Calculated properties

VRhAs in Pnma
functional: r²SCAN
centre of the filled Rh d states: -3.32 eV